Computed values

* SnAl$_{3}$Ru$_{4}$ (space group Im-3m, #229): PET-OMAD-S (machine-learned potential) conventional cell volume (Z = 2) 223.5 Å³